DFT results

HSE06 predicts that Sr on the Hf site complexed with S on the O site (Sr_Hf–S_O) in monoclinic HfO2 [P2_1/c, no. 14] has a metastable transition level above valence band (+3/+2) of 1.01 eV, a metastable transition level below conduction band (+3/+2) of 4.68 eV, a metastable transition level above valence band (+2/+1) of 2.56 eV, a metastable transition level below conduction band (+2/+1) of 3.13 eV, a metastable transition level above valence band (+1/0) of 1.62 eV and a metastable transition level below conduction band (+1/0) of 4.06 eV.